Computed values

Heusler YPd2Sn / r2SCAN / volumetric mass density 9.06 g/cm^3 / energy relative to the most stable decomposition products 27 meV atom⁻¹ / cohesive energy Ec 4.77 eV per atom / density of states at the Fermi level 0.46 per eV per atom
HoPt3 intermetallic (Pm-3m) / r2SCAN / elastic constant C11 275 GPa / elastic constant C12 153 GPa / elastic constant C44 96.5 GPa